According to r2SCAN, Mg2Pt5GaB2 in P4/mbm has a volume of the conventional unit cell of 273.6 Å³ and a number of formula units Z of 2.
At the PBEsol level, CuTa5 in Cmmm, #65 shows a volume of the conventional unit cell (Z = 2) of 200.3 Å³.
At the PET-OMAD-S (machine-learned potential) level, InScN2 in R-3m, #166 shows a volume of the conventional unit cell (hexagonal axes) of 142.1 Å³, a number of formula units Z of 3 and a volume per atom of 11.84 Å³.
At the GFN1-xTB (tight binding) level, CSi7 in R3m, #160 shows a volume of the conventional unit cell (hexagonal axes, 24 atoms) of 462.7 Å³.
At the r²SCAN+rVV10 level, SnAt2 in R-3m, #166 shows a volume of the conventional unit cell (hexagonal axes, Z = 6) of 772.9 Å³.
At the r²SCAN+D3(BJ) level, CS2 in Pnma shows a volume of the conventional unit cell (12 atoms) of 311.5 Å³.
According to PBEsol, Zr3N4 in Fd-3m has a volume of the conventional unit cell of 749.5 Å³, a number of formula units Z of 8 and a volume per atom of 13.38 Å³.
At the GFN1-xTB (tight binding) level, PbSi5N8 in F-43m, #216 shows a volume of the conventional unit cell (Z = 4) of 555.3 Å³.